Computed values

colusite Cu13TiSb3S16 by DFT (r2SCAN) → hull distance 8 meV atom⁻¹, cohesive energy of the solid 3.77 eV per atom, mass density 4.69 g cm⁻³, E_form (SOC) -0.429 eV per atom
TlYCu2F8 (I422) by DFT (r2SCAN) → hull distance 37 meV atom⁻¹, cohesive energy of the solid 4.46 eV per atom, mass density 5.52 g cm⁻³, E_form (SOC) -2.696 eV per atom
Ca2Al (C2/m) by DFT (r2SCAN) → hull distance 40 meV atom⁻¹, cohesive energy of the solid 2.76 eV per atom, mass density 1.72 g cm⁻³
KBiMnBr6 (P-31c) by r2SCAN+U+rVV10 → hull distance 21 meV atom⁻¹, mass density 4.23 g cm⁻³, E_form (SOC) -1.179 eV per atom
C7H4N4O3Zn (P21/c) by r2SCAN+rVV10 → hull distance 140 meV atom⁻¹, cohesive energy of the solid 5.29 eV per atom, mass density 2.29 g cm⁻³
Cs2LiRuI6 (P-3m1) by r2SCAN+rVV10 → hull distance 2 meV atom⁻¹, cohesive energy of the solid 2.91 eV per atom, mass density 5.00 g cm⁻³, E_form (SOC) -1.039 eV per atom
CmBrCl2 (Pm) by r2SCAN+rVV10 → hull distance 7 meV atom⁻¹, cohesive energy of the solid 4.49 eV per atom, mass density 6.35 g cm⁻³, total magnetic moment 0.00 μB per formula unit, E_form (SOC) -2.406 eV per atom
LiSrAcS3 (P21/m) by r2SCAN+rVV10 → hull distance 99 meV atom⁻¹, cohesive energy of the solid 4.96 eV per atom, mass density 4.42 g cm⁻³, E_form (SOC) -2.187 eV per atom